Simulation summary

1. Zr5Co2Au (I4/mcm, No. 140): r²SCAN Zr 4d partial density of states at the Fermi level per eV per Zr atom 0.69, Co 3d partial density of states at the Fermi level per eV per Co atom 0.54, Au 5d partial density of states at the Fermi level per eV per Au atom 0.062
2. CoCu7 (Fm-3m): PET-OMat-S (machine-learned potential) (remark: not the ground state) vL (polycrystal) 4.923 km/s, shear sound speed (polycrystalline) 2.426 km/s, θD from the mean sound velocity 357.5 K
3. β-Ga1.25Al0.75O3/β-AlGaO3, (−201) orientation, at the in-plane lattice constant of β-AlGaO3: a dielectric-dependent hybrid + spin-orbit coupling band offset CBM(β-AlGaO3) − CBM(β-Ga1.25Al0.75O3) 0.267 eV, calculated Eg(β-Ga1.25Al0.75O3) 5.993 eV, calculated Eg(β-AlGaO3) 6.335 eV
4. CoNiCu (110) (P4mm, No. 99), 5.2 Å thick film: r²SCAN total magnetic moment per atom 0.9 μB per atom
5. LaTa2Ru3 (P4/mmm): PET-OMAD-S (machine-learned potential) volume 18 Å^3/atom
6. Li2CaUTe4 (P2/m, No. 10): r2SCAN+rVV10 centre of gravity of the occupied Te 5p states with respect to the Fermi energy -2.37 eV
7. V5W4Zn (P4/mmm): r²SCAN elastic modulus c11 343 GPa, elastic modulus c12 182 GPa, elastic modulus c13 146 GPa, elastic modulus c33 277 GPa, elastic modulus c66 65.1 GPa
8. CaCuO2 (P4/mmm, No. 123): r²SCAN calculated band gap 0.2 eV [measured: band gap = 1.5 eV]